Calculations on In3PS3 [C2221] with HSE yield a total spin moment per formula unit of 0.00 μB.

Calculations on SrLa2Ni3Sn3 [C2/m] with r²SCAN yield a total spin moment per formula unit of 0.00 μB.

With HSE, we obtain for PbTeO3 [No. 160] a total spin moment per formula unit of 0.00 μB.

Calculations on Sc8C3O5 [No. 213] with r²SCAN yield a total spin moment per formula unit of 0.00 μB.

Calculations on Zr2BC [No. 166] with r²SCAN yield a total spin moment per formula unit of 0.00 μB.

Calculations on MnFe6Co [No. 38] with GGA-PBE (remark: another spin order may be lower) yield a total spin moment per formula unit of 16.04 μB.

With r²SCAN, we obtain for NaBiTi2O6 [No. 148] a total spin moment per formula unit of 0.00 μB.

With r²SCAN, we obtain for NaInSb2 [P-421m] a total spin moment per formula unit of 0.00 μB.

Calculations on Cu2O(NO3)F [Fdd2] with r²SCAN+rVV10 yield a total spin moment per formula unit of 0.00 μB.

Calculations on Ca2Cd2TeSe3 [No. 5] with HSEsol yield a total spin moment per formula unit of 0.00 μB.

With r²SCAN+rVV10, we obtain for LiScAl2 [No. 123] a total spin moment per formula unit of 0.00 μB.

Calculations on PbNi3Sn4O12 [No. 204] with PBE+U (remark: another spin order may be lower) yield a total spin moment per formula unit of 6.0 μB.